Simulation summary

Crystal & Space group & Method & Result \\
\hline
CuTaF6 & I4/m & r2SCAN meta-GGA & volume of the conventional unit cell 258.2 Å³; number of atoms in the cell 16 \\
InAlPAs & R3m & GFN1-xTB (tight binding) & volume of the conventional unit cell (hexagonal axes) 284.1 Å³; number of formula units Z 3 \\
TiLaGe & P4/nmm, #129 & GGA-PBEsol & volume of the conventional unit cell 133.8 Å³; number of formula units Z 2 \\
Ruddlesden-Popper HfSr2O4 & I4/mmm, #139 & r2SCAN meta-GGA & volume of the conventional unit cell (Z = 2) 213.2 Å³ \\